First-principles data

We ran r2SCAN+U on CoTe2O5 (P-421m) and found that its total magnetic moment is 0.00 μB per formula unit.